{"compound": "Sc₇Hf₂", "space_group": "#162", "system": "Y substituting for Sc (next to 2 Hf and 10 Sc), 14.3% Y doping", "method": "r2SCAN+rVV10+SOC", "density of states within about 0.4 eV of the Fermi level [states/eV per atom]": 1.457}
{"compound": "RbAu4In2", "space_group": "I4/mcm", "method": "DFT-r2SCAN", "formation energy [eV per atom]": -0.31}